{"formula": "alpha-yttrium dicarbide", "case": "under uniaxial strain of +1% in the [110] direction", "xc": "r²SCAN", "average strain perpendicular to the loading direction [%]": -0.127}
{"formula": "PtNiGe₂Si₂", "sg": "R3̄m", "case": "under uniaxial strain of +1.2% in the [0001] direction", "xc": "r²SCAN", "average strain perpendicular to the loading direction [%]": -0.498}
{"formula": "In2Ga2AsSb3", "sg": "R-3m", "case": "-2.25% uniaxial strain along [0001]", "xc": "r²SCAN", "average strain perpendicular to the loading direction [%]": 0.931}
{"formula": "ZrTiSnS6", "sg": "P3m1", "case": "+1% uniaxial strain along [11-20]", "xc": "r2SCAN+D3(BJ)", "average strain perpendicular to the loading direction [%]": -0.187}
{"formula": "ordered Mg₀.₅Zn₀.₅O", "sg": "P3m1", "case": "under uniaxial strain of -1.5% in the [112̄0] direction", "xc": "r²SCAN", "average strain perpendicular to the loading direction [%]": 0.517}
{"formula": "ordered Ga₀.₄Al₀.₆P", "sg": "R3m", "case": "under uniaxial strain of +3.6% in the [112̄0] direction", "xc": "r²SCAN", "average strain perpendicular to the loading direction [%]": -0.855}